First-principles data

Crystal, Symmetry, Functional, Remark, Result
Tb₅TlZn₄, P4/mmm, r2SCAN, 4f moments left out; the magnetic order is undecided, magnetic moment 0.11 μB/formula unit
C10H12Cl2CuN4O2, P-1, r2SCAN, other calculations of this phase find no net moment, magnetic moment 1.00 μB per formula unit
CrFe5Al2, I4/mmm, PBEsol+SOC, -, total spin moment 4.05 μB/formula unit
zircon-type AsO₄Sc, -, r2SCAN+rVV10, -, net moment m per formula unit 0.00 μB
Te₂V, P3̄m1, LDA, -, magnetic moment 0.00 μB/formula unit
NaAgPdF6, P312, r2SCAN+rVV10, -, net magnetic moment 0.00 μB per formula unit
CrBiS2, R-3m, optPBE-vdW, -, total magnetic moment 0.00 μB per formula unit
TbAgTe2, P-421m, r2SCAN, -, total spin moment 0.00 μB per formula unit
Li2RuBr6, R-3, PBEsol, another spin order may be lower, magnetic moment 2.00 μB per formula unit
I₅K₃Na₂, Immm, r2SCAN+rVV10, -, total magnetic moment 0.00 μB per formula unit
MgRb₂Si₄, F4̄3m, r2SCAN, -, total magnetic moment 0.00 μB/formula unit
Cr₃O₈Zn₃, R3̄m, HSE06, -, total magnetic moment 8.00 μB per formula unit